DFT results

When AgBSeS (space group Cc, no. 9) is calculated with r2SCAN, the volume of the unit cell is 279.8 Å³ and the number of formula units Z is 4.
When Si4Ge3Sn (space group Cm) is calculated with MACE-MPA-0 (machine-learned potential), the volume of the unit cell is 383.1 Å³ and the number of formula units Z is 2.